First-principles data

Q: What does r²SCAN+D4 give for HgBrF in Pmmn (remark: without LO-TO splitting)?
A: The highest zone-center phonon frequency is 308 cm⁻¹.

Task: estimate the PET-MAD-S 1.6 (machine-learned potential) result for TiSiC$_2$ in P3m1.
Answer: volume 11.7 Å³ per atom